At the r2SCAN+rVV10 level, MnS (R-3m) shows a unit cell volume (hexagonal axes) of 102.0 Å³ and a number of atoms in the cell of 6.
According to PBE, trigonal Ce2Cd2Ga6Sb9 (P-3m1, #164) has a unit cell volume of 586.9 Å³ and a number of formula units Z of 1.
At the r2SCAN+rVV10 level, PbTe (P63/mmc) shows a unit cell volume (Z = 2) of 168.8 Å³.
At the r2SCAN level, tetragonal ScZrLiZn (P4mm, #99) shows a unit cell volume of 77.39 Å³, a number of atoms in the cell of 4 and a volume per atom of 19.35 Å³.
At the HSEsol level, Li3CoC4 (Immm) shows a unit cell volume (16 atoms) of 157.1 Å³ and a volume per atom of 9.817 Å³.
According to PBEsol, SiSb (Fm-3m) has a unit cell volume (8 atoms) of 174.7 Å³.
According to r2SCAN-L, monoclinic In4AlAs4Sb (Cm, #8) has a unit cell volume (20 atoms) of 576.9 Å³.
According to LDA, rhombohedral MoAg (R-3m, #166) has a unit cell volume (hexagonal axes, Z = 3) of 92.43 Å³.
At the r2SCAN level, orthorhombic PbMgSnTe3 (Imm2, #44) shows a unit cell volume of 376.9 Å³, a number of formula units Z of 2 and a volume per atom of 31.41 Å³.
According to Stillinger-Weber (force field), trigonal Cd5ZnSe2Te4 (P3m1, #156) has a unit cell volume of 370.0 Å³, a number of atoms in the cell of 12 and a volume per atom of 30.83 Å³.
According to r2SCAN, triclinic FeGe15Te8Se8 (P1, #1) has a unit cell volume of 823.7 Å³, a number of atoms in the cell of 32 and a volume per atom of 25.74 Å³.
At the r2SCAN level, trigonal Pd4Be7Si (P-3m1, #164) shows a unit cell volume of 124.3 Å³ and a number of formula units Z of 1.
According to N12, Ba2NbSnO6 (P4/mmm) has a unit cell volume (Z = 1) of 146.4 Å³ and a volume per atom of 14.64 Å³.
At the PET-MAD-S 1.6 (machine-learned potential) level, monoclinic TiW3Ge8 (Pm, #6) shows a unit cell volume of 190.0 Å³ and a number of atoms in the cell of 12.
At the r2SCAN level, monoclinic U2Si (C2/m, #12) shows a unit cell volume (Z = 4) of 234.4 Å³.
According to SevenNet-0 (machine-learned potential), Na2SiN2 (C2/m) (remark: doubtful) has a unit cell volume of 153.3 Å³ and a number of formula units Z of 2.
According to PBE, cubic PO2 (Fm-3m, #225) has a unit cell volume (Z = 4) of 109.0 Å³.
At the r2SCAN level, hexagonal Tb2Mn3Cu9P7 (P-6, #174) shows a unit cell volume (21 atoms) of 297.2 Å³.
At the optB86b-vdW level, cubic boron nitride (BN) (F-43m, #216) shows a unit cell volume of 47.52 Å³ and a number of atoms in the cell of 8.
According to r2SCAN+U+rVV10, Li2Ni6O7 (R-3m) has a unit cell volume (hexagonal axes) of 394.2 Å³, a number of atoms in the cell of 45 and a volume per atom of 8.760 Å³.
According to r2SCAN, hexagonal K2Cu3S3 (P-62m, #189) has a unit cell volume of 190.8 Å³, a number of formula units Z of 1 and a volume per atom of 23.85 Å³.
At the r2SCAN level, orthorhombic sodium metavanadate (NaVO3) (Ama2, #40) shows a unit cell volume of 295.4 Å³, a number of formula units Z of 4 and a volume per atom of 14.77 Å³.
According to optB88-vdW, hexagonal AgBa3N (P63/mmc, #194) has a unit cell volume (Z = 2) of 331.0 Å³.
At the vdW-DF2 level, orthorhombic NbHf3C4 (Pmmm, #47) shows a unit cell volume (Z = 1) of 102.7 Å³ and a volume per atom of 12.83 Å³.